Computed values

| Compound | Method | Remark | S<sub>vib</sub> at room temperature [k_B per atom] | ZPVE [meV/atom] |
|---|---|---|---|---|
| Ge<sub>27</sub>Si<sub>37</sub>Te<sub>36</sub> glass | r2SCAN+rVV10 | a learned potential made the glass | 4.26 | 36.0 |
| non-crystalline W<sub>68</sub>Fe<sub>16</sub>Mo<sub>16</sub> | r2SCAN | a learned potential made the glass; some cells are partly ordered | 4.34 | 28.1 |
| amorphous Sb15Si14Se71 | r2SCAN+rVV10 | a learned potential made the glass | 4.88 | 29.9 |
| Si<sub>21</sub>Sb<sub>15</sub>Te<sub>64</sub> glass | r2SCAN+rVV10 | a learned potential made the glass | 5.36 | 25.8 |
| Al<sub>0.64</sub>Si<sub>0.25</sub>B<sub>0.11</sub>O<sub>0.829</sub>N<sub>0.53</sub> glass | r2SCAN+rVV10 | a learned potential made the glass | 1.46 | 101 |
| 58.6HfO<sub>2</sub>·14.9Al<sub>2</sub>O<sub>3</sub>·26.4TiO<sub>2</sub> glass | r2SCAN+rVV10 | a learned potential made the glass | 2.15 | 74.9 |
| amorphous Fe76Y10Co8B6 | r2SCAN | a learned potential made the glass | 3.61 | 37.5 |
| non-crystalline Fe<sub>67</sub>Nb<sub>7</sub>Ti<sub>7</sub>B<sub>19</sub> | r2SCAN | a learned potential made the glass | 3.08 | 47.5 |
| 63.4HfO<sub>2</sub>·27.3SiO<sub>2</sub>·9.3Nb<sub>2</sub>O<sub>5</sub> glass | r2SCAN+rVV10 | a learned potential made the glass | 2.26 | 77.3 |
| 78SnO<sub>2</sub>·22Ga<sub>2</sub>O<sub>3</sub> glass | r2SCAN+rVV10 | a learned potential made the glass | 2.32 | 69.9 |
| Ga<sub>29</sub>Ge<sub>13</sub>Se<sub>58</sub> glass | r2SCAN+rVV10 | a learned potential made the glass | 4.62 | 28.0 |
| 88SiO<sub>2</sub>·12ZrO<sub>2</sub> glass | r2SCAN+rVV10 | a learned potential made the glass | 1.80 | 100 |